MACE-MPA-0+D3(BJ) (machine-learned potential) predicts that InScGe₂O₇ (C2) has a lowest optical phonon frequency at Γ (imaginary shown as negative) of 28.02 cm^-1.
DFT (r2SCAN) predicts that SrPdPt₂Ga₄ (R3̄m) has an EFG Vzz (Sr) of 1.17 ×10²¹ V/m², a quadrupole asymmetry parameter for strontium of 0.00, an absolute value of the nuclear quadrupole coupling constant of strontium of 8.62 MHz, a highest ν_NQR(Sr) of 1.44 MHz and a quadrupole asymmetry parameter for palladium of 0.00.